We ran hybrid DFT (HSE06) on KAg2SbSe4 (space group I-42m) and found that its calculated electronic band gap is 1.08 eV.

We ran r2SCAN+rVV10 on GaAuTe2 (space group I-42d) and found that its calculated electronic band gap is 0.00 eV.

We ran HSE06+D3 on ScSbS3 (space group P2_1/m) and found that its calculated electronic band gap is 1.15 eV.

When InSbF6 (space group C2/m) is calculated with hybrid DFT (HSE06) (remark: doubtful: the cell may not be fully relaxed), the calculated electronic band gap is 4.14 eV.

When WAs2O8 (space group C2/m) is calculated with hybrid DFT (HSE06), the calculated electronic band gap is 4.13 eV.

We ran hybrid DFT (HSE06) on ZrNF (space group Pmmn) and found that its calculated electronic band gap is 3.08 eV.

When C15H13Br2MnN3 (space group P-1) is calculated with r2SCAN+rVV10, the calculated electronic band gap is 1.77 eV.

We ran DFT (r2SCAN) on ZrCuGa2 (space group P4/mmm) and found that its calculated electronic band gap is 0.00 eV.

When ZrInHgI6 (space group P312) is calculated with hybrid DFT (HSE06), the calculated electronic band gap is 0.47 eV.

When zinc-blende CuO (+2.4% strain along the [110] axis, no transverse cell relaxation) is calculated with hybrid DFT (HSE06), the calculated electronic band gap is 0.00 eV.

When BiLaTe (space group P4/nmm) is calculated with DFT (PBEsol), the calculated electronic band gap is 0.00 eV.

We ran HISS on Mn3Ir (space group Pm-3m) and found that its calculated electronic band gap is 0.00 eV. Experimentally, Mn3Ir (L12 (AuCu3 type), Pm-3m) has a band gap of 0 eV (metallic, no gap).

We ran HISS on LaZn2Ca (space group Fm-3m) and found that its calculated electronic band gap is 0.00 eV.

When ordered Al0.5Ga0.5N (space group P3m1) (+2.4% strain along the [11-20] axis, no transverse cell relaxation) is calculated with GLLB-SC, the calculated electronic band gap is 3.76 eV.

When BiAgBa (space group P-6m2) is calculated with hybrid DFT (HSE06), the calculated electronic band gap is 0.00 eV.

We ran hybrid DFT (HSE06) on MnYSi (space group P4/nmm) and found that its calculated electronic band gap is 0.00 eV.

We ran r2SCAN+rVV10 on C17H11Cl3N2O3 (space group P-1) and found that its calculated electronic band gap is 2.12 eV.

We ran hybrid DFT (HSE06) on Mn5TiP6O24 (space group P1) and found that its calculated electronic band gap is 1.91 eV.

When U3Tl2RbS8 (space group R3m) is calculated with r2SCAN+rVV10, the calculated electronic band gap is 0.00 eV.

We ran DFT (r2SCAN) on La3Ge5 (space group Cmcm) and found that its calculated electronic band gap is 0.00 eV.

When Pd9Mn2Ta (space group P4/mmm) is calculated with DFT (r2SCAN), the calculated electronic band gap is 0.00 eV.

We ran hybrid DFT (HSE06) on ZrCa7N6 (space group Ibam) and found that its calculated electronic band gap is 2.08 eV.

When CeSrP2 (space group R-3m) is calculated with hybrid DFT (HSE06), the calculated electronic band gap is 1.19 eV.

When NbMoGaC (space group P-3m1) is calculated with DFT (r2SCAN), the calculated electronic band gap is 0.00 eV.